We ran HSE06 on ordered Ta$_{1.5}$Nb$_{0.5}$O$_5$ [Cm] (under biaxial strain of -0.8% in the (001) plane) and found that its longest O bond length in the first coordination shell is 2.212 Å and its (001) out-of-plane strain is 0.526 %. When negative charge carriers (e⁻) in NaSCN·2H$_2$O [C2/c] is calculated with r²SCAN with spin–orbit coupling, the S (300 K, doping 1e+18 cm⁻³) is -450 μV K⁻¹, the S (300 K, doping 1e+19 cm⁻³) is -257 μV K⁻¹, the S (300 K, doping 1e+20 cm⁻³) is -112 μV K⁻¹ and the S (300 K, doping 1e+21 cm⁻³) is -73 μV K⁻¹. When K$_2$Ag$_2$ThS$_4$ [C2/m] is calculated with r²SCAN+rVV10, the principal component of the electric field gradient at the potassium site is -0.58 ×10²¹ V/m², the asymmetry parameter of the electric field gradient at K is 0.23, the magnitude of e²qQ/h at the K site is 0.839 MHz, the highest pure quadrupole resonance frequency of potassium is 0.423 MHz, the principal component of the electric field gradient at the silver site is 1.33 ×10²¹ V/m² and the asymmetry parameter of the electric field gradient at Ag is 0.68. We ran r²SCAN on La$_2$PdPt$_4$Ge$_3$ [P$\bar{4}$m2] and found that its DOS at E$_F$ with SOC is 0.59 per eV per atom.